r2SCAN meta-GGA run on CuHfSi (space group I4/mmm) finished: partial DOS of Hf 5d states at EF per eV and Hf atom = 0.51, partial DOS of Cu 3d states at EF per eV and Cu atom = 0.093, partial DOS of Si 3p states at EF per eV and Si atom = 0.13
r2SCAN meta-GGA run on Ag3Mg2Zn2 (space group C2/m) finished: partial DOS of Ag 4d states at EF per eV and Ag atom = 0.028, partial DOS of Zn 3d states at EF per eV and Zn atom = 0.005